Computed values

Electrons in strontium hydride iodide (SrHI) in P4/nmm was studied in HSE06 + spin-orbit coupling, where its Seebeck coefficient at 900 K (doping 1e+18 per cm³) equals -625 μV/K, its Seebeck coefficient at 900 K (doping 1e+19 per cm³) equals -428 μV/K, its Seebeck coefficient at 900 K (doping 1e+20 per cm³) equals -241 μV/K and its Seebeck coefficient at 900 K (doping 1e+21 per cm³) equals -102 μV/K. Within HSE06 + spin-orbit coupling, electrons in Ge5Te4Se in I4/mmm is found to have a Seebeck coefficient at 900 K (doping 1e+18 per cm³) of 112 μV/K, a Seebeck coefficient at 900 K (doping 1e+20 per cm³) of -262 μV/K and a Seebeck coefficient at 900 K (doping 1e+21 per cm³) of -145 μV/K. Holes in NaBaP in P-62m was studied in r2SCAN + spin-orbit coupling, where its Seebeck coefficient at 900 K (doping 1e+18 per cm³) equals 647 μV/K, its Seebeck coefficient at 900 K (doping 1e+19 per cm³) equals 454 μV/K, its Seebeck coefficient at 900 K (doping 1e+20 per cm³) equals 273 μV/K and its Seebeck coefficient at 900 K (doping 1e+21 per cm³) equals 157 μV/K. Holes in Hg2CdS3 in Cc was studied in r2SCAN + spin-orbit coupling (remark: The undoped crystal's own electrons and holes change the coefficient by 10 μV/K or more up to 10¹⁹ per cm³ at 600 K and up to 10¹⁹ at 900 K, and the second set's often at heavier doping and lower temperature too. Those values, of which some even have their sign reversed, hang on the gap, and on giving electrons and holes the same relaxation time. r2SCAN usually makes a gap too narrow. HSE06 gives these bands a gap of 0.94 eV), where its Seebeck coefficient at 900 K (doping 1e+18 per cm³) equals -111 μV/K, its Seebeck coefficient at 900 K (doping 1e+19 per cm³) equals 186 μV/K, its Seebeck coefficient at 900 K (doping 1e+20 per cm³) equals 317 μV/K and its Seebeck coefficient at 900 K (doping 1e+21 per cm³) equals 140 μV/K. Within r2SCAN + spin-orbit coupling, electrons in YbZnPb in P6_3mc (remark: The undoped crystal's own electrons and holes change the coefficient by 10 μV/K or more up to 10²¹ per cm³ at 300 K, up to 10²¹ at 600 K and up to 10²¹ at 900 K, and the second set's often at heavier doping and lower temperature too. Those values hang on the overlap, and on giving electrons and holes the same relaxation time. r2SCAN can close a real gap) is found to have a Seebeck coefficient at 900 K (doping 1e+18 per cm³) of -69 μV/K, a Seebeck coefficient at 900 K (doping 1e+19 per cm³) of -69 μV/K, a Seebeck coefficient at 900 K (doping 1e+20 per cm³) of -69 μV/K and a Seebeck coefficient at 900 K (doping 1e+21 per cm³) of -63 μV/K. Within HSE06 + spin-orbit coupling, holes in CaP2N4 in Cc is found to have a Seebeck coefficient at 900 K (doping 1e+18 per cm³) of 743 μV/K, a Seebeck coefficient at 900 K (doping 1e+19 per cm³) of 545 μV/K, a Seebeck coefficient at 900 K (doping 1e+20 per cm³) of 347 μV/K and a Seebeck coefficient at 900 K (doping 1e+21 per cm³) of 150 μV/K. Electrons in Sr4SnSe5 in I4 was studied in r2SCAN + spin-orbit coupling, where its Seebeck coefficient at 900 K (doping 1e+18 per cm³) equals -703 μV/K, its Seebeck coefficient at 900 K (doping 1e+19 per cm³) equals -505 μV/K, its Seebeck coefficient at 900 K (doping 1e+20 per cm³) equals -306 μV/K and its Seebeck coefficient at 900 K (doping 1e+21 per cm³) equals -103 μV/K. Within r2SCAN + spin-orbit coupling, electrons in GaNbO4 in Pnc2 is found to have a Seebeck coefficient at 900 K (doping 1e+18 per cm³) of -875 μV/K, a Seebeck coefficient at 900 K (doping 1e+19 per cm³) of -677 μV/K, a Seebeck coefficient at 900 K (doping 1e+20 per cm³) of -478 μV/K and a Seebeck coefficient at 900 K (doping 1e+21 per cm³) of -280 μV/K. Electrons in cadmium hexafluorozirconate (CdZrF6) in Fm-3m was studied in r2SCAN + spin-orbit coupling, where its Seebeck coefficient at 900 K (doping 1e+18 per cm³) equals -598 μV/K, its Seebeck coefficient at 900 K (doping 1e+19 per cm³) equals -400 μV/K, its Seebeck coefficient at 900 K (doping 1e+20 per cm³) equals -212 μV/K and its Seebeck coefficient at 900 K (doping 1e+21 per cm³) equals -79 μV/K. Within HSE06 + spin-orbit coupling, electrons in Sr2CaMoO6 in Pmmn is found to have a Seebeck coefficient at 900 K (doping 1e+18 per cm³) of -768 μV/K, a Seebeck coefficient at 900 K (doping 1e+19 per cm³) of -570 μV/K, a Seebeck coefficient at 900 K (doping 1e+20 per cm³) of -373 μV/K and a Seebeck coefficient at 900 K (doping 1e+21 per cm³) of -185 μV/K. Within HSE06 + spin-orbit coupling, electrons in Cu3N in Pm-3m is found to have a Seebeck coefficient at 900 K (doping 1e+18 per cm³) of -475 μV/K, a Seebeck coefficient at 900 K (doping 1e+19 per cm³) of -394 μV/K, a Seebeck coefficient at 900 K (doping 1e+20 per cm³) of -206 μV/K and a Seebeck coefficient at 900 K (doping 1e+21 per cm³) of -67 μV/K. Within r2SCAN + spin-orbit coupling, electrons in scandium niobate (ScNbO4) in Pnc2 is found to have a Seebeck coefficient at 900 K (doping 1e+18 per cm³) of -830 μV/K, a Seebeck coefficient at 900 K (doping 1e+19 per cm³) of -632 μV/K, a Seebeck coefficient at 900 K (doping 1e+20 per cm³) of -434 μV/K and a Seebeck coefficient at 900 K (doping 1e+21 per cm³) of -237 μV/K. Within HSE06 + spin-orbit coupling, electrons in ScSiSe3 in R-3 is found to have a Seebeck coefficient at 900 K (doping 1e+18 per cm³) of -719 μV/K, a Seebeck coefficient at 900 K (doping 1e+19 per cm³) of -521 μV/K, a Seebeck coefficient at 900 K (doping 1e+20 per cm³) of -323 μV/K and a Seebeck coefficient at 900 K (doping 1e+21 per cm³) of -132 μV/K. Holes in CuSnAsS4 in Imma was studied in r2SCAN + spin-orbit coupling (remark: The undoped crystal's own electrons and holes change the coefficient by 10 μV/K or more up to 10¹⁸ per cm³ at 300 K, up to 10¹⁹ at 600 K and up to 10²⁰ at 900 K, and the second set's often at heavier doping and lower temperature too. Those values, of which some even have their sign reversed, hang on the gap, and on giving electrons and holes the same relaxation time. r2SCAN usually makes a gap too narrow. HSE06 gives these bands a gap of 0.66 eV), where its Seebeck coefficient at 900 K (doping 1e+18 per cm³) equals -87 μV/K, its Seebeck coefficient at 900 K (doping 1e+19 per cm³) equals -50 μV/K, its Seebeck coefficient at 900 K (doping 1e+20 per cm³) equals 216 μV/K and its Seebeck coefficient at 900 K (doping 1e+21 per cm³) equals 159 μV/K. Within r2SCAN + spin-orbit coupling, electrons in Mg6SiO8 in Fm-3m is found to have a Seebeck coefficient at 900 K (doping 1e+18 per cm³) of -518 μV/K, a Seebeck coefficient at 900 K (doping 1e+19 per cm³) of -321 μV/K and a Seebeck coefficient at 900 K (doping 1e+20 per cm³) of -142 μV/K. Electrons in Al2GeO in I-42d was studied in r2SCAN + spin-orbit coupling (remark: The undoped crystal's own electrons and holes change the coefficient by 10 μV/K or more up to 10²⁰ per cm³ at 300 K, up to 10²⁰ at 600 K and up to 10²⁰ at 900 K, and the second set's often at heavier doping and lower temperature too. Those values, of which some even have their sign reversed, hang on the overlap, and on giving electrons and holes the same relaxation time. r2SCAN can close a real gap. HSE06 gives these bands no gap), where its Seebeck coefficient at 900 K (doping 1e+18 per cm³) equals 18 μV/K, its Seebeck coefficient at 900 K (doping 1e+19 per cm³) equals 17 μV/K, its Seebeck coefficient at 900 K (doping 1e+20 per cm³) equals 8 μV/K and its Seebeck coefficient at 900 K (doping 1e+21 per cm³) equals -45 μV/K. Holes in YAlC in Cmcm was studied in HSE06 + spin-orbit coupling, where its Seebeck coefficient at 900 K (doping 1e+18 per cm³) equals -17 μV/K, its Seebeck coefficient at 900 K (doping 1e+19 per cm³) equals -17 μV/K, its Seebeck coefficient at 900 K (doping 1e+20 per cm³) equals -17 μV/K and its Seebeck coefficient at 900 K (doping 1e+21 per cm³) equals 1 μV/K. Within HSE06 + spin-orbit coupling, holes in MoTeO6 in R-3 is found to have a Seebeck coefficient at 900 K (doping 1e+18 per cm³) of 855 μV/K, a Seebeck coefficient at 900 K (doping 1e+19 per cm³) of 657 μV/K, a Seebeck coefficient at 900 K (doping 1e+20 per cm³) of 459 μV/K and a Seebeck coefficient at 900 K (doping 1e+21 per cm³) of 262 μV/K. Within HSE06 + spin-orbit coupling, holes in Tl2SnO3 in Pnma is found to have a Seebeck coefficient at 900 K (doping 1e+18 per cm³) of 662 μV/K, a Seebeck coefficient at 900 K (doping 1e+19 per cm³) of 464 μV/K, a Seebeck coefficient at 900 K (doping 1e+20 per cm³) of 265 μV/K and a Seebeck coefficient at 900 K (doping 1e+21 per cm³) of 72 μV/K. Electrons in silver gallium telluride (AgGaTe2) in P-4m2 was studied in r2SCAN + spin-orbit coupling (remark: The undoped crystal's own electrons and holes change the coefficient by 10 μV/K or more up to 10¹⁸ per cm³ at 300 K, up to 10¹⁹ at 600 K and up to 10¹⁹ at 900 K, and the second set's often at heavier doping and lower temperature too. Those values hang on the gap, and on giving electrons and holes the same relaxation time. r2SCAN usually makes a gap too narrow. HSE06 gives these bands a gap of 0.31 eV), where its Seebeck coefficient at 900 K (doping 1e+18 per cm³) equals -91 μV/K, its Seebeck coefficient at 900 K (doping 1e+19 per cm³) equals -119 μV/K and its Seebeck coefficient at 900 K (doping 1e+20 per cm³) equals -142 μV/K. Holes in SrPtGe3 in I4mm was studied in HSE06 + spin-orbit coupling, where its Seebeck coefficient at 900 K (doping 1e+18 per cm³) equals -9 μV/K, its Seebeck coefficient at 900 K (doping 1e+19 per cm³) equals -9 μV/K, its Seebeck coefficient at 900 K (doping 1e+20 per cm³) equals -9 μV/K and its Seebeck coefficient at 900 K (doping 1e+21 per cm³) equals -9 μV/K. Electrons in Cu4TiSe4 in I-42m was studied in HSE06 + spin-orbit coupling, where its Seebeck coefficient at 900 K (doping 1e+18 per cm³) equals -763 μV/K, its Seebeck coefficient at 900 K (doping 1e+19 per cm³) equals -565 μV/K, its Seebeck coefficient at 900 K (doping 1e+20 per cm³) equals -368 μV/K and its Seebeck coefficient at 900 K (doping 1e+21 per cm³) equals -187 μV/K. Electrons in ScMo2O7F in P2/c was studied in HSE06 + spin-orbit coupling, where its Seebeck coefficient at 900 K (doping 1e+18 per cm³) equals -704 μV/K, its Seebeck coefficient at 900 K (doping 1e+19 per cm³) equals -505 μV/K, its Seebeck coefficient at 900 K (doping 1e+20 per cm³) equals -308 μV/K and its Seebeck coefficient at 900 K (doping 1e+21 per cm³) equals -122 μV/K. Electrons in β′-arsenic telluride was studied in r2SCAN + spin-orbit coupling (remark: The undoped crystal's own electrons and holes change the coefficient by 10 μV/K or more up to 10¹⁹ per cm³ at 600 K and up to 10²⁰ at 900 K, and the second set's often at heavier doping and lower temperature too. Those values hang on the gap, and on giving electrons and holes the same relaxation time. r2SCAN usually makes a gap too narrow. In the DFT code and without spin-orbit coupling, HSE06 gives these bands a gap of 0.62 eV), where its Seebeck coefficient at 900 K (doping 1e+18 per cm³) equals -21 μV/K, its Seebeck coefficient at 900 K (doping 1e+19 per cm³) equals -87 μV/K, its Seebeck coefficient at 900 K (doping 1e+20 per cm³) equals -222 μV/K and its Seebeck coefficient at 900 K (doping 1e+21 per cm³) equals -100 μV/K. Holes in indium(III) selenide (In2Se3) in Cc was studied in r2SCAN + spin-orbit coupling (remark: The undoped crystal's own electrons and holes change the coefficient by 10 μV/K or more up to 10¹⁸ per cm³ at 900 K, and the second set's often at heavier doping and lower temperature too. Those values hang on the gap, and on giving electrons and holes the same relaxation time. r2SCAN usually makes a gap too narrow. HSE06 gives these bands a gap of 1.43 eV), where its Seebeck coefficient at 900 K (doping 1e+18 per cm³) equals 626 μV/K, its Seebeck coefficient at 900 K (doping 1e+19 per cm³) equals 494 μV/K, its Seebeck coefficient at 900 K (doping 1e+20 per cm³) equals 301 μV/K and its Seebeck coefficient at 900 K (doping 1e+21 per cm³) equals 129 μV/K. Holes in Cu3PS4 in Pmn21 was studied in r2SCAN + spin-orbit coupling (remark: The undoped crystal's own electrons and holes change the coefficient by 10 μV/K or more up to 10¹⁸ per cm³ at 900 K, and the second set's often at heavier doping and lower temperature too. Those values hang on the gap, and on giving electrons and holes the same relaxation time. r2SCAN usually makes a gap too narrow. HSE06 gives these bands a gap of 2.24 eV), where its Seebeck coefficient at 900 K (doping 1e+18 per cm³) equals 741 μV/K, its Seebeck coefficient at 900 K (doping 1e+19 per cm³) equals 556 μV/K, its Seebeck coefficient at 900 K (doping 1e+20 per cm³) equals 360 μV/K and its Seebeck coefficient at 900 K (doping 1e+21 per cm³) equals 180 μV/K. Within r2SCAN + spin-orbit coupling, electrons in ordered Mg0.25Hg0.5Cd0.25S in I-42m is found to have a Seebeck coefficient at 900 K (doping 1e+18 per cm³) of -401 μV/K, a Seebeck coefficient at 900 K (doping 1e+19 per cm³) of -214 μV/K and a Seebeck coefficient at 900 K (doping 1e+20 per cm³) of -78 μV/K. Within r2SCAN + spin-orbit coupling, holes in thorium titanate (ThTi2O6) in C2/c is found to have a Seebeck coefficient at 900 K (doping 1e+18 per cm³) of 843 μV/K, a Seebeck coefficient at 900 K (doping 1e+19 per cm³) of 645 μV/K, a Seebeck coefficient at 900 K (doping 1e+20 per cm³) of 446 μV/K and a Seebeck coefficient at 900 K (doping 1e+21 per cm³) of 248 μV/K. Holes in beta-zirconium nitride iodide was studied in r2SCAN + spin-orbit coupling (remark: The undoped crystal's own electrons and holes change the coefficient by 10 μV/K or more up to 10¹⁸ per cm³ at 600 K and up to 10¹⁹ at 900 K, and the second set's often at heavier doping and lower temperature too. Those values hang on the gap, and on giving electrons and holes the same relaxation time. r2SCAN usually makes a gap too narrow. HSE06 gives these bands a gap of 1.07 eV), where its Seebeck coefficient at 900 K (doping 1e+18 per cm³) equals 84 μV/K, its Seebeck coefficient at 900 K (doping 1e+19 per cm³) equals 319 μV/K, its Seebeck coefficient at 900 K (doping 1e+20 per cm³) equals 206 μV/K and its Seebeck coefficient at 900 K (doping 1e+21 per cm³) equals 72 μV/K. Within HSE06 + spin-orbit coupling, electrons in Ca5As3F in I4/mcm is found to have a Seebeck coefficient at 900 K (doping 1e+18 per cm³) of -642 μV/K, a Seebeck coefficient at 900 K (doping 1e+19 per cm³) of -446 μV/K, a Seebeck coefficient at 900 K (doping 1e+20 per cm³) of -263 μV/K and a Seebeck coefficient at 900 K (doping 1e+21 per cm³) of -103 μV/K. Holes in Cd2ZnSe3 in Imm2 was studied in HSE06 + spin-orbit coupling, where its Seebeck coefficient at 900 K (doping 1e+18 per cm³) equals 667 μV/K, its Seebeck coefficient at 900 K (doping 1e+19 per cm³) equals 470 μV/K, its Seebeck coefficient at 900 K (doping 1e+20 per cm³) equals 279 μV/K and its Seebeck coefficient at 900 K (doping 1e+21 per cm³) equals 126 μV/K. Within r2SCAN + spin-orbit coupling, holes in CdSnGeAsP in P1 (remark: The undoped crystal's own electrons and holes change the coefficient by 10 μV/K or more up to 10²⁰ per cm³ at 300 K, up to 10²⁰ at 600 K and up to 10²⁰ at 900 K, and the second set's often at heavier doping and lower temperature too. Those values, of which some even have their sign reversed, hang on the overlap, and on giving electrons and holes the same relaxation time. r2SCAN can close a real gap. HSE06 gives these bands a gap of 0.04 eV) is found to have a Seebeck coefficient at 900 K (doping 1e+18 per cm³) of -36 μV/K, a Seebeck coefficient at 900 K (doping 1e+19 per cm³) of -30 μV/K, a Seebeck coefficient at 900 K (doping 1e+20 per cm³) of 28 μV/K and a Seebeck coefficient at 900 K (doping 1e+21 per cm³) of 86 μV/K.